Calculated properties

r²SCAN gives Y2IrO5 (space group P-1) a mass density of 6.99 g cm⁻³, an energy above the convex hull of competing phases of 52 meV/atom and a cohesive energy of 6.44 eV/atom.
optB88-vdW predicts that Rb2NaCaF6 (space group Fm-3m) (at 12 GPa) (remark: doubtful: a missing or small moment may come from starting with too little spin, or none) has a calculated bandgap of 0.00 eV.
r²SCAN with HSE06 band edges predicts that O-site Cl (Cl_O) in paralstonite Ba0.5Ca0.5CO3 (Wyckoff position 6g (0.18, 0.65, 0.18)) has an ε(1+/1−) − E_v of 3.10 eV and an E_c − ε(1+/1−) of 3.00 eV.
r²SCAN predicts that orthorhombic Rh4Cu2B3 (space group Amm2) has a rhodium 4d density of states at the Fermi energy per eV per rhodium atom of 0.38, a copper 3d density of states at the Fermi energy per eV per copper atom of 0.12 and a boron 2p density of states at the Fermi energy per eV per boron atom of 0.13.